Computed values

We ran r²SCAN on potassium chromate(VI) (Pnma) and found that its unit cell volume (Z = 4) is 462.6 Å³.

When CdZn2Se3 (P3m1) is calculated with PET-OMat-S+D3(BJ) (machine-learned potential), the cell volume (Z = 1) is 147.5 Å³ and the volume per atom is 24.59 Å³.

We ran r²SCAN on Sr2SnNbO6 (P4/mmm) and found that its volume of the unit cell is 133.7 Å³ and its number of formula units Z is 1.

When Al₃N₂Sb (P3m1) is calculated with revTPSS, the cell volume (12 atoms) is 181.1 Å³.

We ran HSE on CuIn₂AsSe₂ (I4̄m2) and found that its volume of the conventional unit cell is 311.3 Å³ and its number of formula units Z is 2.

When BaScMg₂In₂ (P3̄m1) is calculated with LAK, the volume of the unit cell is 179.9 Å³ and the number of atoms in the cell is 6.

We ran PBE+D3(BJ) on SbSeS (C2/m) and found that its volume of the conventional unit cell (Z = 8) is 579.0 Å³.

We ran LAK on TiRh₃ (Pm3̄m) and found that its volume of the conventional unit cell (Z = 1) is 58.36 Å³.